Simulation summary

At the LDA level, Al2S2Se (C2/m) shows a harmonic mean of the directional hole effective masses of 0.629 m_0. According to r²SCAN, Ni3SnSe2S2 (C2) has a Ni-3d N(EF) per eV per Ni atom of 0.63, a Sn-5s N(EF) per eV per Sn atom of 0.042, a Sn-5p N(EF) per eV per Sn atom of 0.061, a Se-4p N(EF) per eV per Se atom of 0.17 and a S-3p N(EF) per eV per S atom of 0.11. At the r²SCAN level, ZrZnGa (Pnma) shows a real part of the relative permittivity at 633 nm of 7.3 and an imaginary part of the dielectric function at 633 nm of 19. At the r²SCAN+rVV10 level, monolayer MoSeTe stacked on monolayer HfS2 (remark: unreliable, as it has next to no gap) shows an E_bind of 15.9 meV/Å^2, an interlayer distance of 3.62 Å and a dipole-induced potential step at the interface of -0.194 eV. At the r²SCAN+rVV10 level, Ag2ZrTe3 (C2/m) shows a ΔE(VB1–VB2) of 0.05 eV. According to r²SCAN, LaIr2B2 (Fddd) has a distance between the nearest iridium and boron atoms of 2.10 Å and a distance between the nearest lanthanum and boron atoms of 3.04 Å. At the r²SCAN level, cobalt sulfoantimonide (P21/c) shows a mass per unit volume of 6.938 g/cm^3, a ⟨dNN⟩ of 2.351 Å, a lattice parameter along the a axis of 6.027 Å, a b-axis lattice constant of 5.814 Å, a cell length c of 6.036 Å and a conventional unit cell angle β of 105.7 degrees. Experiment gives CoSbS (parastibite, orthorhombic, Pbca) a density of 6.9 g/cm³. At the r²SCAN+rVV10 level, the Ca2V2O7(101) [P-1]/Nb2O5(111) [C2/c] interface shows a work of separation of 0.956 J/m2, a shortest nearest-neighbor distance across the interface of 2.13 Å and an interfacial dipole shift of -0.944 eV. At the HSE12s level, Hf6BGe2 (P31m) shows a mean density of states in a window of roughly ±0.4 eV centred on EF of 0.443 states/eV per atom. According to r²SCAN+U, Ra2NiPoO6 (R-3m) has a mean atoms-in-molecules (AIM) charge on Ra of 1.66 e, a mean atoms-in-molecules (AIM) charge on Ni of 1.33 e, a mean atoms-in-molecules (AIM) charge on Po of 2.91 e and a mean atoms-in-molecules (AIM) charge on O of -1.26 e. According to r²SCAN, Ba2TmReO6 (Fm-3m) has a C11 of 271 GPa, a C12 of 107 GPa and a C44 of 69.5 GPa. According to r²SCAN, Ag3SbSe3 (P21/c) has a CBM effective mass of 0.52 m_0.